Computed values

Within r2SCAN meta-GGA, CsOsF8 (No. 129) is found to have a volume of the unit cell (Z = 2) of 314.8 Å³.

ordered Hf0.25Ti0.75Si (No. 47) was studied in DFT (PBE), where its volume of the unit cell equals 123.3 Å³ and its number of atoms in the cell equals 8.

PdPt3Ge4 (No. 6) was studied in PET-OMat-S (machine-learned potential), where its volume of the unit cell equals 134.4 Å³, its number of atoms in the cell equals 8 and its volume per atom equals 16.80 Å³.

SrCd2Sb2 (No. 164) was studied in HSE06+D3, where its volume of the unit cell (Z = 1) equals 143.9 Å³.

Within DFT (PBE), YBiV2O8 (No. 82) is found to have a volume of the unit cell (24 atoms) of 305.3 Å³ and a volume per atom of 12.72 Å³.

Within r2SCAN meta-GGA, double perovskite Ca2FeOsO6 is found to have a volume of the unit cell (Z = 2) of 226.8 Å³.

Within MACE-MPA-0 (machine-learned potential), Hf4Ru5Zn (No. 123) is found to have a volume of the unit cell of 164.1 Å³ and a number of formula units Z of 1.

Cs2Cd3Te4 (No. 72) was studied in rVV10, where its volume of the unit cell equals 1408 Å³ and its number of atoms in the cell equals 36.

Sr2CoGaO5 (Fmmm) was studied in PBE+U, where its volume of the unit cell equals 997.2 Å³ and its number of formula units Z equals 8.

Within DFT-LDA, rock-salt indium nitride is found to have a volume of the unit cell (Z = 4) of 97.29 Å³.

Within DFT (PBEsol), cesium tetrabromomanganate(II) (Cs2MnBr4) (No. 139) (remark: not the ground state) is found to have a volume of the unit cell (Z = 2) of 496.4 Å³.

Al5AsSb4 (No. 82) was studied in DFT (PBEsol), where its volume of the unit cell equals 558.4 Å³ and its number of formula units Z equals 2.

Within r2SCAN+rVV10, samarium disulfide (SmS2) (No. 14) is found to have a volume of the unit cell (12 atoms) of 252.2 Å³.

Within DFT-LDA, YPt2Al3 (No. 191) is found to have a volume of the unit cell of 101.0 Å³, a number of formula units Z of 1 and a volume per atom of 16.83 Å³.

Within HSE06 hybrid DFT, BaLaNi2P2 (No. 164) is found to have a volume of the unit cell of 122.7 Å³ and a number of atoms in the cell of 6.

Within PET-OMat-S+D3(BJ) (machine-learned potential), COTe (R3m) is found to have a volume of the unit cell (hexagonal axes, Z = 3) of 236.3 Å³ and a volume per atom of 26.26 Å³.

Within r2SCAN+U+rVV10, CsCuCo2Cl6 (C2/c) is found to have a volume of the unit cell of 996.8 Å³ and a number of atoms in the cell of 40.

Within r2SCAN+rVV10, Ag2GeTeS2 (No. 36) is found to have a volume of the unit cell (24 atoms) of 594.2 Å³ and a volume per atom of 24.76 Å³.

Within r2SCAN meta-GGA, Ca4Mg4O(PO4)4F3 (No. 5) is found to have a volume of the unit cell (64 atoms) of 734.1 Å³.

Within MACE-MPA-0 (machine-learned potential), aluminum niobate (AlNbO4) (No. 4) is found to have a volume of the unit cell (Z = 2) of 122.4 Å³.

Within DFT (PBEsol), In2AlAs2Sb (No. 156) is found to have a volume of the unit cell of 170.3 Å³ and a number of formula units Z of 1.

AgCr(SO4)2 (No. 12) was studied in r2SCAN+rVV10, where its volume of the unit cell (Z = 2) equals 289.2 Å³.

rock-salt zinc telluride (No. 225) was studied in SCAN, where its volume of the unit cell (8 atoms) equals 183.5 Å³.

HgZnSSe (No. 160) was studied in optPBE-vdW, where its volume of the unit cell (hexagonal axes) equals 614.5 Å³ and its number of formula units Z equals 6.

rubidium difluorophosphate (RbPO2F2) (No. 62) was studied in r2SCAN meta-GGA, where its volume of the unit cell (Z = 4) equals 402.2 Å³.

HfZr3Pt2 (No. 99) was studied in HISS, where its volume of the unit cell equals 118.4 Å³ and its number of formula units Z equals 1.

Within SevenNet-l3i5 (machine-learned potential), Mn4Fe2Pd2CoNi3 (No. 107) is found to have a volume of the unit cell (24 atoms) of 314.8 Å³.

PdNi2Zn3 (No. 123) was studied in AM05, where its volume of the unit cell equals 72.03 Å³, its number of formula units Z equals 1 and its volume per atom equals 12.01 Å³.

In2SnS (No. 166) was studied in DFT-LDA, where its volume of the unit cell (hexagonal axes) equals 287.1 Å³, its number of atoms in the cell equals 12 and its volume per atom equals 23.92 Å³.

TaV2W3C3 (No. 156) was studied in PET-OMat-S (machine-learned potential), where its volume of the unit cell equals 110.8 Å³ and its number of formula units Z equals 1.

Within r2SCAN meta-GGA, K2ZrOsO6 (Fm-3m) is found to have a volume of the unit cell of 514.8 Å³ and a number of formula units Z of 4.

Within r2SCAN+rVV10, NbVS4 (No. 51) is found to have a volume of the unit cell of 678.2 Å³ and a number of formula units Z of 6.